Simulation summary

We ran WC on ZnTi₃ (I4/mmm) and found that its volume of the unit cell (8 atoms) is 125.0 Å³.
We ran vdW-DF2 on InYNa₂O₄ (P2/m) and found that its unit cell volume is 111.9 Å³ and its number of formula units Z is 1.
When RaBeO2 (Cmce) is calculated with DFT-r2SCAN, the cell volume (32 atoms) is 447.4 Å³ and the volume per atom is 13.98 Å³.
We ran HSE03 on Mg₅PbSe₆ (C2/m) and found that its unit cell volume (Z = 2) is 530.0 Å³.
When PbCl2-type CaF₂ is calculated with DFT-r2SCAN, the volume of the unit cell is 147.2 Å³ and the number of formula units Z is 4.
We ran DFT-PBEsol on SnHg₄S₄Te (R3m) and found that its unit cell volume (hexagonal axes) is 667.6 Å³, its number of atoms in the cell is 30 and its volume per atom is 22.25 Å³.
When Ni2Ta4O11 (P1) is calculated with DFT-PBE, the volume of the conventional unit cell is 213.9 Å³ and the number of atoms in the cell is 17.
We ran r2SCAN+rVV10 on VCrLiCl₆ (R3) and found that its volume of the unit cell (hexagonal axes) is 560.8 Å³ and its number of atoms in the cell is 27.
We ran r2SCAN+rVV10 on Ba2ThCd2Sb4 (C2/m) and found that its conventional cell volume is 598.5 Å³ and its number of formula units Z is 2.
We ran DFT-PBEsol on SrZrO3 (C2/c) and found that its unit-cell volume (40 atoms) is 611.4 Å³.
When SnHf₂SiO₈ (I-4m2) is calculated with PET-OMAD-S (machine-learned potential), the cell volume V is 284.3 Å³ and the number of formula units Z is 2.
When C₄H₉CdCl₃N₂O (P2₁/c) is calculated with r2SCAN+rVV10, the cell volume is 953.6 Å³ and the number of formula units Z is 4.
We ran DFT (LDA) on CoNb₃Hf₃Sb₂ (P-62m) and found that its volume of the unit cell (9 atoms) is 164.9 Å³.
When Zn₃Fe₃Sc₆BC₂ (C2/m) is calculated with DFT-PBEsol, the unit cell volume is 447.9 Å³ and the number of atoms in the cell is 30.
We ran DFT-PBEsol on Ni₃CdO₄ (Pm-3m) and found that its volume of the conventional unit cell is 81.26 Å³ and its number of formula units Z is 1.
When Pt₄Ba₂As₂P (I-4m2) is calculated with DFT-r2SCAN, the unit-cell volume is 382.7 Å³ and the number of atoms in the cell is 18.
When Cr₃W₂N₅ (P-6m2) is calculated with DFT-r2SCAN, the cell volume is 90.51 Å³ and the number of formula units Z is 1.
We ran PET-OMAD-S (machine-learned potential) on RhW (P4/mmm) and found that its unit cell volume (2 atoms) is 28.88 Å³ and its volume per atom is 14.44 Å³.
When FeN (P4₂/mmc) is calculated with DFT-r2SCAN, the unit-cell volume (Z = 2) is 41.28 Å³.
We ran DFT-PBE on Ba₂F₂ICl (P4mm) and found that its unit cell volume (Z = 1) is 163.5 Å³ and its volume per atom is 27.25 Å³.
We ran DFT (LDA) on Ni₂PtRu₃ (P3m1) and found that its volume of the conventional unit cell (6 atoms) is 75.38 Å³ and its volume per atom is 12.56 Å³.
When HgCd₄SeTe₄ (R3m) is calculated with r2SCAN+rVV10, the unit cell volume (hexagonal axes) is 1000 Å³ and the number of formula units Z is 3.
When WMgSr₂O₆ (P-1) is calculated with DFT-HSE06, the unit-cell volume (Z = 1) is 123.8 Å³.
When Mg₂Li₄SiGeO₈ (Pm) is calculated with DFT-PBEsol, the conventional cell volume is 167.5 Å³ and the number of formula units Z is 1.